DFT results

With DFT (r2SCAN), we obtain for tetragonal Sc₂InGa (space group P4/mmm) a critical temperature for antiferromagnetic order of 138 K, a magnetic ordering temperature in the mean-field approximation of 221 K and a Curie-Weiss temperature θCW of 184 K.
Calculations on monoclinic Pb₂V₃O₉ (space group Cc) with r2SCAN+U yield a critical temperature for antiferromagnetic order of 3.0 K, a magnetic ordering temperature in the mean-field approximation of 7.3 K, a Curie-Weiss temperature θCW of -1.3 K, a spin-wave bandwidth of 5.3 meV and a fastest spin-wave speed of 2.1 km s⁻¹.
Calculations on tetragonal V₅ZnAl₄ (space group P4/mmm) with DFT (r2SCAN) (remark: The state that began with all its spins parallel has lost its moments, and lies 72 meV per spin above this order in r2SCAN, which is far less than parallel spins do in the model. So its spins don't follow the model, and none of these values can be relied on) yield a critical temperature for antiferromagnetic order of 1130 K, a magnetic ordering temperature in the mean-field approximation of 1650 K, a Curie-Weiss temperature θCW of -1440 K, a spin-wave bandwidth of 600 meV and a fastest spin-wave speed of 160 km s⁻¹.
With r2SCAN+rVV10, we obtain for tetragonal Rb₂TcIBr₅ (space group I4mm) a critical temperature for antiferromagnetic order of 22 K, a magnetic ordering temperature in the mean-field approximation of 34 K, a Curie-Weiss temperature θCW of -73 K, a spin-wave bandwidth of 9.3 meV, a fastest spin-wave speed of 7.5 km s⁻¹ and a magnon velocity (minimum) of 2.8 km s⁻¹.
Calculations on melilite Sr₂CoGe₂O₇ with r2SCAN+U yield a critical temperature for antiferromagnetic order of 5.8 K, a magnetic ordering temperature in the mean-field approximation of 11 K, a Curie-Weiss temperature θCW of -11 K, a spin-wave bandwidth of 1.9 meV, a fastest spin-wave speed of 1.1 km s⁻¹ and a magnon velocity (minimum) of 0.18 km s⁻¹. As measured, it has a Néel temperature of 6.5 K.